Computed values

## Co21Al2B6 (Fm-3m, No. 225)
r2SCAN results
hull distance: 32 meV/atom
cohesive energy: 5.11 eV per atom
N(E_F): 0.84 per eV per atom
γ_bare: 57.7 mJ/(mol K²)
density: 8.04 g cm⁻³

## Tl3Sc2PaS6 (C2/m, No. 12)
r2SCAN+rVV10 results
hull distance: 63 meV/atom
cohesive energy: 4.89 eV per atom
N(E_F): 0.36 per eV per atom
γ_bare: 10.2 mJ/(mol K²)
density: 6.27 g cm⁻³
formation energy per atom including spin-orbit coupling: -1.465 eV per atom

## Ti4AuPN2 (P-6m2, No. 187)
r2SCAN results
hull distance: 81 meV/atom
cohesive energy: 5.78 eV per atom
N(E_F): 0.29 per eV per atom
γ_bare: 5.52 mJ/(mol K²)
density: 7.29 g cm⁻³
formation energy per atom including spin-orbit coupling: -1.396 eV per atom

## Hf2NiZn3 (Pmm2, No. 25)
r2SCAN results
hull distance: 63 meV/atom
cohesive energy: 3.93 eV per atom
N(E_F): 0.73 per eV per atom
γ_bare: 10.38 mJ/(mol K²)
density: 10.64 g cm⁻³
formation energy per atom including spin-orbit coupling: -0.301 eV per atom

## SrAu2ZnGe (Imm2, No. 44)
r2SCAN results
hull distance: 46 meV/atom
cohesive energy: 3.32 eV per atom
N(E_F): 0.35 per eV per atom
γ_bare: 4.20 mJ/(mol K²)
density: 9.57 g cm⁻³
formation energy per atom including spin-orbit coupling: -0.528 eV per atom

## V6CoGa (Pm-3, No. 200)
r2SCAN results
hull distance: 37 meV/atom
cohesive energy: 4.63 eV per atom
γ_bare: 22.40 mJ/(mol K²)
density: 7.03 g cm⁻³

## ZrCl (P-3m1, No. 164)
r2SCAN+rVV10 results
hull distance: 74 meV/atom
cohesive energy: 5.16 eV per atom
N(E_F): 0.40 per eV per atom
γ_bare: 1.86 mJ/(mol K²)
density: 4.75 g cm⁻³

## Hf2ZrC3 (P-3m1, No. 164)
r2SCAN results
hull distance: 3 meV/atom
cohesive energy: 7.93 eV per atom
N(E_F): 0.12 per eV per atom
γ_bare: 1.74 mJ/(mol K²)
density: 10.56 g cm⁻³
formation energy per atom including spin-orbit coupling: -1.056 eV per atom

## Y4Ta2Ga3C3 (C2/c)
r2SCAN results
hull distance: 46 meV/atom
cohesive energy: 5.98 eV per atom
N(E_F): 0.28 per eV per atom
γ_bare: 7.9 mJ/(mol K²)
density: 7.39 g cm⁻³
formation energy per atom including spin-orbit coupling: -0.670 eV per atom

## O-phase Ti2NbAl
r2SCAN results
hull distance: 0.0 meV/atom
cohesive energy: 5.15 eV per atom
N(E_F): 0.70 per eV per atom
γ_bare: 6.64 mJ/(mol K²)
density: 5.34 g cm⁻³

## Mg3CuAl3Ge2 (P-62m, No. 189)
r2SCAN results
hull distance: 60 meV/atom
cohesive energy: 3.25 eV per atom
N(E_F): 0.30 per eV per atom
γ_bare: 6.39 mJ/(mol K²)
density: 3.88 g cm⁻³

## Sc2PTe (R-3m, No. 166)
r2SCAN results
hull distance: 36 meV/atom
cohesive energy: 5.01 eV per atom
N(E_F): 0.45 per eV per atom
γ_bare: 4.20 mJ/(mol K²)
density: 4.71 g cm⁻³
formation energy per atom including spin-orbit coupling: -1.575 eV per atom

## Hf2AsN (R3m, No. 160)
r2SCAN results
hull distance: 114 meV/atom
cohesive energy: 6.52 eV per atom
N(E_F): 0.07 per eV per atom
γ_bare: 0.64 mJ/(mol K²)
density: 12.12 g cm⁻³
formation energy per atom including spin-orbit coupling: -1.418 eV per atom

## U2Ni12P7 (P-6)
r2SCAN results
hull distance: 9 meV/atom
cohesive energy: 5.02 eV per atom
N(E_F): 0.69 per eV per atom
γ_bare: 34.0 mJ/(mol K²)
density: 8.93 g cm⁻³
formation energy per atom including spin-orbit coupling: -0.711 eV per atom

## HfNbIr2 (P4/mmm, No. 123)
r2SCAN results
hull distance: 94 meV/atom
cohesive energy: 7.49 eV per atom
N(E_F): 0.75 per eV per atom
γ_bare: 7.12 mJ/(mol K²)
density: 16.46 g cm⁻³
formation energy per atom including spin-orbit coupling: -0.730 eV per atom

## YBi12O20 (I23, No. 197)
r2SCAN results
hull distance: 60 meV/atom
cohesive energy: 4.09 eV per atom
N(E_F): 0.37 per eV per atom
γ_bare: 28.7 mJ/(mol K²)
density: 9.09 g cm⁻³
formation energy per atom including spin-orbit coupling: -1.253 eV per atom